We ran DFT-r2SCAN on Ti4C2H3 (P3m1, No. 156) and found that its mean atomic volume is 9 Å³/atom.
We ran DFT-r2SCAN on BaSi2As2Te2 (Cccm, No. 66) and found that its net magnetization is 0.0 μB/atom.
We ran optB86b-vdW on NaSbTe2 (R-3m, No. 166) and found that its mean atomic volume is 31 Å³/atom.
We ran rev-vdW-DF2 on a two-dimensional crystal of InTaPI (P3m1, No. 156) (2 monolayers) and found that its energy of cleavage is 0.3 J/m2.
We ran CHGNet 0.3.0 (machine-learned potential) on B2 MgY (Pm-3m) (+2.4% uniaxial strain along [110], other dimensions held) and found that its lowest optical-branch frequency at the BZ center (negative for an imaginary mode) is 134.5 cm^-1.
When VPt3 (Pm-3m) is calculated with DFT-PBE, the density ρ is 17.55 g/cm³, the energy relative to competing phases is 21 meV atom⁻¹, the cohesive energy E_c is 5.94 eV atom⁻¹ and the electronic DOS g(E_F) is 1.15 per eV per atom.
We ran DFT-r2SCAN on Nb2TiGeC2 (P63/mmc, No. 194) and found that its net magnetization is 0.0 μB/atom.
We ran MACE-MPA-0 (machine-learned potential) on zinc-blende TaN (F-43m) and found that its formation energy per atom is -0.9 eV atom⁻¹. Experiment gives TaN (phase not stated) a formation enthalpy of -252.3 kJ/mol (298 K).
We ran DFT-r2SCAN on bcc Ca and found that its density ρ is 1.54 g/cm³. In experiments on it, the density is 1.52 g/cm³ (bcc, 753 K).
When BaPdB2O6 (R-3, No. 148) is calculated with DFT-r2SCAN, the density ρ is 4.83 g/cm³, the energy relative to competing phases is 30 meV atom⁻¹ and the cohesive energy E_c is 5.70 eV atom⁻¹.
We ran DFT-r2SCAN on Sc4N3S (R-3m, No. 166) and found that its density ρ is 4.11 g/cm³, its energy relative to competing phases is 23 meV atom⁻¹, its cohesive energy E_c is 6.32 eV atom⁻¹ and its electronic DOS g(E_F) is 0.21 per eV per atom.
We ran DFT-r2SCAN on HgTl2S2 (P21/c, No. 14) and found that its formation energy per atom is -0.3 eV atom⁻¹.